compound & space group & case & method & remark & result \\
\hline
Ag$_{2}$CdGeS$_{4}$ & I$\bar{4}$2m & - & DFT (r2SCAN) & - & Pugh's ratio B/G 3.78; longitudinal speed of sound 4.18 km s⁻¹; sound velocity v$_{T}$ (shear mode) 1.85 km s⁻¹; mean sound speed 2.08 km s⁻¹; T$_{Debye}$ 218 K; minimal lattice thermal conductivity (k$_{min}$) 0.54 W/(m·K) \\
sodium lanthanum titanate (NaLaTi$_{2}$O$_{6}$) & P4/mmm & - & MACE-MPA-0 (machine-learned potential) & - & volume 12.0 Å3/atom \\
Cs$_{3}$BiSe$_{3}$ & P2$_{1}$3 & for T = 300 K & r2SCAN+rVV10 & - & wavenumber below which modes carry 50% of the heat in a polycrystal with 100 nm grains 15 cm-1; wavenumber below which modes carry 90% of the heat in a polycrystal with 100 nm grains 59 cm-1 \\
bertrandite Be$_{4}$Si$_{2}$O$_{7}$(OH)$_{2}$ & - & - & rev-vdW-DF2 & - & E$_{form}$ -2.59 eV atom⁻¹ \\
Sr$_{2}$CaRh & Cmcm & - & r2SCAN+rVV10 & - & E$_{form}$ -0.18 eV atom⁻¹ \\
LaScO3 & R-3c & holes & HSE06+SOC & - & thermopower at 600 K for a doping level of 1e+18 cm⁻³ 678 uV/K; thermopower at 600 K for a doping level of 1e+19 cm⁻³ 481 uV/K; thermopower at 600 K for a doping level of 1e+20 cm⁻³ 301 uV/K; thermopower at 600 K for a doping level of 1e+21 cm⁻³ 192 uV/K \\
TiFeIrGa & F-43m & (110) surface, 4.2 Å film & vdW-DF2 & - & N(E) within ~0.2 eV of E$_{F}$ 0.985 states/eV per atom; DOS spin polarization near E$_{F}$ -47.48 %; largest local spin magnetic moment μ$_{spin}$ 1.622 Bohr magnetons \\
SrAl$_{2}$H$_{2}$ & P$\bar{3}$m1 & n-type conduction & r2SCAN+SOC & The undoped crystal's own electrons and holes change the coefficient by 10 μV/K or more up to 10²⁰ per cm³ at 300 K, up to 10²⁰ at 600 K and up to 10²¹ at 900 K, and the second set's often at heavier doping and lower temperature too. Those values hang on the overlap, and on giving electrons and holes the same relaxation time. r2SCAN can close a real gap. HSE06 gives these bands no gap & thermopower at room temperature for a doping level of 1e+18 cm⁻³ -18 uV/K; thermopower at room temperature for a doping level of 1e+19 cm⁻³ -18 uV/K; thermopower at room temperature for a doping level of 1e+20 cm⁻³ -20 uV/K; thermopower at room temperature for a doping level of 1e+21 cm⁻³ -20 uV/K \\
CsLiZnO$_{2}$ & P3m1 & - & WC & - & volume 14.5 Å3/atom \\
La$_{2}$ZnO$_{4}$ & Pnma & - & hybrid DFT (HSE06) & - & volume 17.2 Å3/atom \\
Ta$_{6}$Cr$_{5}$Mn & Immm & - & DFT (r2SCAN) & - & Mn local moment 0.50 Bohr magnetons \\
LaSc0.75Rh0.25O3 & Pnma & random alloy & hybrid DFT (HSE06) & - & calculated E$_{g}$^SOC 3.43 eV \\